[Boltzmann equation in r²SCAN+U] rhombohedral barium manganese oxide (Ba3Mn2O8) (R-3m): fraction of the lattice thermal conductivity from wave-like tunneling at 300 K in r2SCAN with a Hubbard U correction = 31.71 %, mean relative phonon linewidth at 300 K (r2SCAN+U) = 7.2 %